Calculations on a BaxCa1−xSnO3 (x = 0.5)/lead zirconate heterostructure, pseudomorphic on Ba0.5Ca0.5SnO3(001) with a dielectric-dependent hybrid+SOC yield a valence band step from the second layer to the first layer of -1.532 eV, a computed energy gap of the first layer of 4.005 eV and a computed energy gap of the second layer of 3.384 eV.